Computed values

## BaSb2P in C2/m, No. 12
r2SCAN+rVV10 shifted to the HSE06 gap results
refractive index extrapolated to infinite wavelength: 3.82
ε_inf: 14.6
RI at 589 nm: 3.96
optical birefringence (λ → ∞): 1.149
optical birefringence at 589 nm: 0.770
direct absorption onset at α = 1 μm⁻¹: 1.18 eV

## C8H17B10NO in P2_1, No. 4
r2SCAN+rVV10 shifted to the HSE06 gap results
refractive index extrapolated to infinite wavelength: 1.73
ε_inf: 3.00
RI at 589 nm: 1.76
optical birefringence (λ → ∞): 0.106
optical birefringence at 589 nm: 0.116
Abbe value: 41

## KNaPo in Pnma, No. 62
r2SCAN+rVV10 shifted to the HSE06 gap results
refractive index extrapolated to infinite wavelength: 2.22
ε_inf: 4.94
RI at 589 nm: 2.56
optical birefringence (λ → ∞): 0.022
optical birefringence at 589 nm: 0.062
direct absorption onset at α = 1 μm⁻¹: 2.04 eV

## Ag2MgSnSe4 in I-4
r2SCAN+rVV10 shifted to the HSE06 gap results
refractive index extrapolated to infinite wavelength: 2.63
ε_inf: 6.93
RI at 589 nm: 2.96
optical birefringence (λ → ∞): 0.014
optical birefringence at 589 nm: 0.101
direct absorption onset at α = 1 μm⁻¹: 1.44 eV

## K4Ru2OF10 in I4/mmm, No. 139
r2SCAN shifted to the HSE06 gap results
refractive index extrapolated to infinite wavelength: 2.07
ε_inf: 4.27
optical birefringence (λ → ∞): 1.291
optical birefringence at 589 nm: 2.735
direct absorption onset at α = 1 μm⁻¹: 2.47 eV

## K3LiSiO4 in P2_1/c, No. 14
r2SCAN shifted to the HSE06 gap results
refractive index extrapolated to infinite wavelength: 1.58
ε_inf: 2.48
RI at 589 nm: 1.59
optical birefringence (λ → ∞): 0.005
optical birefringence at 589 nm: 0.005
Abbe value: 59

## SrCaW2O8 in I-4m2
r2SCAN shifted to the HSE06 gap results
refractive index extrapolated to infinite wavelength: 1.83
ε_inf: 3.35
RI at 589 nm: 1.86
optical birefringence (λ → ∞): 0.083
optical birefringence at 589 nm: 0.088
Abbe value: 41

## Sr5Al2Si2N8 in Pbcn
r2SCAN shifted to the HSE06 gap results
refractive index extrapolated to infinite wavelength: 2.15
ε_inf: 4.60
RI at 589 nm: 2.21
optical birefringence (λ → ∞): 0.040
optical birefringence at 589 nm: 0.054
Abbe value: 23

## As2O3 (arsenious oxide) in C2, No. 5
r2SCAN+rVV10 shifted to the HSE06 gap results
refractive index extrapolated to infinite wavelength: 1.89
ε_inf: 3.57
RI at 589 nm: 1.93
optical birefringence (λ → ∞): 0.106
optical birefringence at 589 nm: 0.118
Abbe value: 29
lab value: As2O3 (claudetite): refractive index = 1.92 (biaxial crystal); As2O3 (claudetite, P21/c): size of the birefringence = 0.14 (greatest minus least index)

## Fe2CrTi3(PO4)6 in P1, No. 1
r2SCAN+U shifted to the HSE06 gap results
refractive index extrapolated to infinite wavelength: 1.87
ε_inf: 3.51
RI at 589 nm: 1.77
optical birefringence (λ → ∞): 0.193
optical birefringence at 589 nm: 0.174
direct absorption onset at α = 1 μm⁻¹: 1.54 eV

## ZnSeO3 (zinc selenite) in Pbca, No. 61
r2SCAN shifted to the HSE06 gap results
refractive index extrapolated to infinite wavelength: 1.87
ε_inf: 3.49
RI at 589 nm: 1.90
optical birefringence (λ → ∞): 0.140
optical birefringence at 589 nm: 0.150
Abbe value: 38

## GdCrI6 in C2, No. 5
r2SCAN+U+rVV10 shifted to the HSE06 gap results
refractive index extrapolated to infinite wavelength: 2.28
ε_inf: 5.19
RI at 589 nm: 2.83
optical birefringence (λ → ∞): 0.064
optical birefringence at 589 nm: 0.190
direct absorption onset at α = 1 μm⁻¹: 2.08 eV

## HgAsP in R3m, No. 160
r2SCAN+rVV10 shifted to the HSE06 gap results
refractive index extrapolated to infinite wavelength: 3.74
ε_inf: 14.0
RI at 589 nm: 4.63
optical birefringence (λ → ∞): 0.432
optical birefringence at 589 nm: 0.094
direct absorption onset at α = 1 μm⁻¹: 1.47 eV

## LiVF6 in C2/m
r2SCAN shifted to the HSE06 gap results
refractive index extrapolated to infinite wavelength: 1.67
ε_inf: 2.81
RI at 589 nm: 1.72
optical birefringence (λ → ∞): 0.003
optical birefringence at 589 nm: 0.003
Abbe value: 22

## Tl3Tm2SbS6 in C2/m, No. 12
r2SCAN+rVV10 shifted to the HSE06 gap results
refractive index extrapolated to infinite wavelength: 3.00
ε_inf: 8.99
RI at 589 nm: 3.57
optical birefringence (λ → ∞): 0.043
optical birefringence at 589 nm: 0.072
direct absorption onset at α = 1 μm⁻¹: 1.78 eV

## K3PrDy2O6 in C2/m, No. 12
r2SCAN shifted to the HSE06 gap results
refractive index extrapolated to infinite wavelength: 1.82
ε_inf: 3.31
RI at 589 nm: 1.85
optical birefringence (λ → ∞): 0.082
optical birefringence at 589 nm: 0.088
Abbe value: 39